I41/amd CaCrO4(100) grown on P-3m1 CaZn2P2(0001) / r2SCAN+rVV10 / work per unit area to separate the interface into two free surfaces: 0.53 J/m² / minimum atom–atom distance between film and substrate: 2.04 Å / interface dipole: 0.63 eV
Fm-3m Al(110) on I-4 BAsO4(100) / r2SCAN+rVV10 (remark: this method failed a lab check: work of separation) / work per unit area to separate the interface into two free surfaces: 1.57 J/m²
P63/mmc AuSn(10-11) grown on Pm-3m BaSnO3(100) / r2SCAN+rVV10 (remark: this method failed a lab check: work of separation) / work per unit area to separate the interface into two free surfaces: 1.39 J/m²
Mo(110) on a KTaO3(110) substrate / r2SCAN+rVV10 (remark: this method failed a lab check: a work of adhesion's change between two substrates) / reversible work per unit area to separate the interface into two free surfaces: 1.61 J/m² / effective work of adhesion min(W_sep, 2γ_metal): 1.61 J/m² / θc: 121 degrees
Fm-3m Co2FeAl(111) on P63/mmc Ru(0001) / r2SCAN+rVV10 / work per unit area to separate the interface into two free surfaces: 4.49 J/m² / minimum atom–atom distance between film and substrate: 2.32 Å / work function of Co2FeAl minus that of Ru: -1.01 eV
P6/mmm ZrB2(0001) grown on F-43m ZnSe(111)A, lattice match 3 / r2SCAN+rVV10 (remark: this method failed a lab check: work of separation) / work per unit area to separate the interface into two free surfaces: 2.23 J/m²
P-6m2 MoP(10-10) grown on P-1 HfZrO4(001) [baddeleyite (001)] / r2SCAN+rVV10 (remark: this method failed a lab check: work of separation) / work per unit area to separate the interface into two free surfaces: 1.02 J/m²
P2/c Lu2WO6(100) grown on P63mc AlN(11-20) / r2SCAN+rVV10 / work per unit area to separate the interface into two free surfaces: 1.56 J/m² / minimum atom–atom distance between film and substrate: 1.88 Å / interface dipole: -2.08 eV